First-principles data

Compound  Symmetry  Case  Method  Remark  Result
bixbyite In2O3  -  complex of a Si substitutional on In and an O vacancy  hybrid DFT (HSE06)  -  pairing energy (Fermi level at the host's own trapped hole's level, energy released on pairing) 0.57 eV; pairing energy (Fermi energy at mid-gap, energy released on pairing) 0.57 eV; pairing energy (Fermi energy at the conduction band edge, energy released on pairing) 0.49 eV; pairing energy (neutral pair from neutral constituents, energy released on pairing) 0.49 eV
α-Al2O3  R-3c  complex of a Ti substitutional on Al and a Zn substitutional on Al  hybrid DFT (HSE06)  -  pairing energy (Ti_Al (q = +1) + Zn_Al (q = +1) -> (Ti_Al-Zn_Al) (q = +2), energy released on pairing) -0.22 eV; pairing energy (Ti_Al (q = +1) + Zn_Al (q = 0) -> (Ti_Al-Zn_Al) (q = +1), energy released on pairing) 0.19 eV; pairing energy (Ti_Al (q = +1) + Zn_Al (q = -1) -> (Ti_Al-Zn_Al) (q = 0), energy released on pairing) 0.69 eV; pairing energy (Ti_Al (q = 0) + Zn_Al (q = -1) -> (Ti_Al-Zn_Al) (q = -1), energy released on pairing) 0.14 eV; pairing energy (Ti_Al (q = -1) + Zn_Al (q = -1) -> (Ti_Al-Zn_Al) (q = -2), energy released on pairing) -0.44 eV
zinc-blende GaSb  F-43m  complex of a Te substitutional on Sb and a Ga vacancy  hybrid DFT (HSE06)  -  pairing energy (Fermi energy at the valence band edge, energy released on pairing) 0.71 eV; pairing energy (Fermi energy at mid-gap, energy released on pairing) 1.05 eV; pairing energy (Fermi energy at the conduction band edge, energy released on pairing) 1.08 eV; pairing energy (neutral pair from neutral constituents, energy released on pairing) 1.47 eV
β-Si3N4  P63/m  Al on Si's site next to C on N's site  hybrid DFT (HSE06)  -  pairing energy (Fermi energy at the valence band edge, energy released on pairing) 0.01 eV; pairing energy (Fermi energy at mid-gap, energy released on pairing) -1.28 eV; pairing energy (Fermi energy at the conduction band edge, energy released on pairing) -1.37 eV; pairing energy (neutral pair from neutral constituents, energy released on pairing) 0.91 eV
α-quartz SiO2  -  complex of a B substitutional on Si and a P substitutional on Si  hybrid DFT (HSE06)  -  pairing energy (B_Si (q = 0) + P_Si (q = +1) -> (B_Si-P_Si) (q = +1), energy released on pairing) 0.20 eV; pairing energy (B_Si (q = -1) + P_Si (q = +1) -> (B_Si-P_Si) (q = 0), energy released on pairing) 1.35 eV
wurtzite ZnO  -  complex of a N substitutional on O and interstitial H  DFT (r2SCAN)  -  pairing energy (N_O (q = 0) + H_i (q = +1) -> (N_O-H_i) (q = +1), energy released on pairing) 0.59 eV; pairing energy (N_O (q = -1) + H_i (q = +1) -> (N_O-H_i) (q = 0), energy released on pairing) 1.42 eV
wurtzite GaN  P63mc  Al on Ga's site next to interstitial N  DFT (r2SCAN)  -  pairing energy (Al_Ga (q = 0) + N_i (q = +3) -> (Al_Ga-N_i) (q = +3), energy released on pairing) 0.18 eV; pairing energy (Al_Ga (q = 0) + N_i (q = +2) -> (Al_Ga-N_i) (q = +2), energy released on pairing) -0.01 eV; pairing energy (Al_Ga (q = 0) + N_i (q = +1) -> (Al_Ga-N_i) (q = +1), energy released on pairing) 0.07 eV; pairing energy (Al_Ga (q = 0) + N_i (q = 0) -> (Al_Ga-N_i) (q = 0), energy released on pairing) 0.15 eV; pairing energy (Al_Ga (q = 0) + N_i (q = -1) -> (Al_Ga-N_i) (q = -1), energy released on pairing) 0.33 eV
w-AlN  -  complex of a Zn substitutional on Al and an Al vacancy  PBE0  Zn_Al–v_Al(+1) can rearrange into a lower defect; Zn_Al–v_Al can rearrange into a lower defect; v_Al can rearrange into a lower defect  pairing energy (Zn_Al (q = 0) + Vac_Al (q = +1) -> (Zn_Al-Vac_Al) (q = +1), energy released on pairing) 0.18 eV
α-quartz GeO2  P3121  complex of a F substitutional on O and an Y substitutional on Ge  hybrid DFT (HSE06)  the host may rearrange around F_O–Y_Ge(+2); Y_Ge can rearrange into a lower defect; the host may rearrange around Y_Ge(+2); a lower state of Y_Ge(+2) may be missing  pairing energy (Fermi level at the host's own trapped hole's level, energy released on pairing) 0.40 eV
monoclinic HfO2  P21/c  Sn on Hf's site next to a vacancy of Hf  hybrid DFT (HSE06)  the host may rearrange around Sn_Hf–v_Hf(0); Sn_Hf–v_Hf can rearrange into a lower defect; the host may rearrange around v_Hf(0)  pairing energy (Sn_Hf (q = 0) + Vac_Hf (q = 0) -> (Sn_Hf-Vac_Hf) (q = 0), energy released on pairing) -0.65 eV
cubic diamond (C)  -  complex of a lattice vacancy and interstitial H  hybrid DFT (HSE06)  -  pairing energy (Vac_C (q = 0) + H_i (q = +1) -> (Vac_C-H_i) (q = +1), energy released on pairing) 5.16 eV; pairing energy (Vac_C (q = 0) + H_i (q = 0) -> (Vac_C-H_i) (q = 0), energy released on pairing) 6.15 eV; pairing energy (Vac_C (q = -1) + H_i (q = 0) -> (Vac_C-H_i) (q = -1), energy released on pairing) 6.03 eV; pairing energy (Vac_C (q = -1) + H_i (q = -1) -> (Vac_C-H_i) (q = -2), energy released on pairing) 5.52 eV
4H-SiC  P63mc  Cl on C's site next to vanadium (V, which isn't a vacancy) on Si's site  DFT (r2SCAN)  -  pairing energy (Cl_C (q = +3) + V_Si (q = 0) -> (Cl_C-V_Si) (q = +3), energy released on pairing) 1.20 eV; pairing energy (Cl_C (q = +2) + V_Si (q = 0) -> (Cl_C-V_Si) (q = +2), energy released on pairing) 2.11 eV; pairing energy (Cl_C (q = +2) + V_Si (q = -1) -> (Cl_C-V_Si) (q = +1), energy released on pairing) 2.10 eV; pairing energy (Cl_C (q = +1) + V_Si (q = -1) -> (Cl_C-V_Si) (q = 0), energy released on pairing) 1.62 eV; pairing energy (Cl_C (q = 0) + V_Si (q = -1) -> (Cl_C-V_Si) (q = -1), energy released on pairing) 1.22 eV
cuprite (Cu2O)  -  complex of a Mg substitutional on Cu and interstitial H  DFT (r2SCAN)  the host may rearrange around Mg_Cu–H_i(+1)  pairing energy (Mg_Cu (q = +1) + H_i (q = 0) -> (Mg_Cu-H_i) (q = +1), energy released on pairing) 0.80 eV
beta-Ga2O3  C2/m  Li on Ga's site next to interstitial H  PBE0  -  pairing energy (Li_Ga (q = 0) + H_i (q = +1) -> (Li_Ga-H_i) (q = +1), energy released on pairing) 0.84 eV; pairing energy (Li_Ga (q = -1) + H_i (q = +1) -> (Li_Ga-H_i) (q = 0), energy released on pairing) 1.14 eV; pairing energy (Li_Ga (q = -2) + H_i (q = +1) -> (Li_Ga-H_i) (q = -1), energy released on pairing) 1.42 eV
monoclinic ZrO2  P21/c  Mg on Zr's site next to Sr on Zr's site  PBE0  the host may rearrange around Mg_Zr–Sr_Zr(-2)  pairing energy (Mg_Zr (q = 0) + Sr_Zr (q = -2) -> (Mg_Zr-Sr_Zr) (q = -2), energy released on pairing) 1.22 eV
bixbyite Y2O3  -  complex of a F substitutional on O and an Y vacancy  hybrid DFT (HSE06)  the host may rearrange around F_O–v_Y(+2); the host may rearrange around v_Y(+2); a lower state of v_Y(+2) may be missing  pairing energy (Fermi level at the host's own trapped hole's level, energy released on pairing) 0.15 eV
zinc-blende CdTe  F-43m  complex of an As substitutional on Te and an As substitutional on Te  hybrid DFT (HSE06)  a lower state of As_Te–As_Te(+1) may be missing; the host may rearrange around As_Te(+1)  pairing energy (As_Te (q = 0) + As_Te (q = +1) -> (As_Te-As_Te) (q = +1), energy released on pairing) 0.81 eV
ZnTe  F-43m  P on Te's site next to a vacancy of Te  DFT (r2SCAN)  P_Te–v_Te can rearrange into a lower defect; v_Te can rearrange into a lower defect  pairing energy (P_Te (q = -1) + Vac_Te (q = +2) -> (P_Te-Vac_Te) (q = +1), energy released on pairing) 0.67 eV
zinc-blende GaAs  F-43m  complex of a Mg substitutional on Ga and a Mg substitutional on Ga  hybrid DFT (HSE06)  -  pairing energy (Mg_Ga (q = -1) + Mg_Ga (q = -1) -> (Mg_Ga-Mg_Ga) (q = -2), energy released on pairing) -0.28 eV
rock-salt MgO  -  complex of a Na substitutional on Mg and an O vacancy  hybrid DFT (HSE06)  -  pairing energy (Fermi energy at the valence band edge, energy released on pairing) 1.02 eV; pairing energy (Fermi energy at mid-gap, energy released on pairing) 0.73 eV; pairing energy (Fermi energy at the conduction band edge, energy released on pairing) 0.07 eV; pairing energy (neutral pair from neutral constituents, energy released on pairing) 4.23 eV
InGaZnO4  P2/m  complex of a Si substitutional on Ga and a Sn substitutional on In, ordered alloy  DFT (r2SCAN)  -  pairing energy (Si_Ga (q = +1) + Sn_In (q = +1) -> (Si_Ga-Sn_In) (q = +2), energy released on pairing) -0.38 eV